Ta2Nb3Au (Cmmm) | PBEsol+DMFT | electronic heat capacity coefficient γ: 13.842 mJ/(mol K²)
NiFeGe (P$\bar{6}$2m) | PBEsol+DMFT | electronic heat capacity coefficient γ: 30.18 mJ/(mol K²)